Formula, Space group, Case, Functional, Remark, Formation energy with Fermi level in mid gap [eV]
Pr2(HPO3)3·H2O, P2_1/c, "S incorporated on the O sublattice, 4e site (0.19, 0.67, 0.64), in equilibrium with the decomposition products of the host", r2SCAN with HSE06 band edges, further charges may be stable, 0.62
Ga2SiS, I-42d, "vacant S site, under the most favorable growth conditions for the defect", r2SCAN with HSE06 band edges, further charges may be stable, 1.85
Ca2ScSbO6, P2_1/c, "Pr incorporated on the Ca sublattice, under the most favorable growth conditions for the defect", r2SCAN with HSE06 band edges, -, -0.43
La4Si2O7Se3, I4_1/amd, "N incorporated on the Se sublattice, 4b (0 0.25 0.38), allowed μi giving the lowest defect E_form", r2SCAN with HSE06 band edges, further charges may be stable, 2.82
Er3CuSnS7, P6_3, "vacant Cu site, under the most favorable growth conditions for the defect", r2SCAN with HSE06 band edges, -, 0.41
chalcopyrite AgInTe2, -, "vacant In site, under the most favorable growth conditions for the defect", r2SCAN+rVV10 with HSE06 band edges, further charges may be stable, 1.63
BiInS3, Pnma, "Bi on In's site, in the growth that favours it most", r2SCAN+rVV10 with HSE06 band edges, further charges may be stable, 0.28
enargite-type Cu3SbS4, -, "S-on-Sb antisite defect, under the most favorable growth conditions for the defect", r2SCAN with HSE06 band edges, further charges may be stable, 1.13
zincblende GeSi, -, "B incorporated on the Ge sublattice, under the most favorable growth conditions for the defect", r2SCAN with HSE06 band edges, -, 0.59
Sr6Y2Al4O15, C2, "H interstitial, under the most favorable growth conditions for the defect", r2SCAN with HSE06 band edges, -, 0.59
CdGaPS, R3m, "In incorporated on the Cd sublattice, under the most favorable growth conditions for the defect", r2SCAN with HSE06 band edges, -, -0.16
YSc3Se6, P2_1/m, "F incorporated on the Se sublattice, Wyckoff position 2e (0.45, 0.25, 0.11), at the chemical potential limit most favorable to the defect", r2SCAN with HSE06 band edges, -, -0.01